{"compound": "CaNa2O4Pb", "space_group": "P2/m", "method": "r2SCAN + spin-orbit coupling", "spin-splitting energy ΔE (VB) [meV]": 0.00, "VB spin-splitting coefficient α [eV Å]": 0.00, "conduction-band spin splitting [meV]": 0.00, "spin-splitting parameter α of the conduction band [eV Å]": 0.00}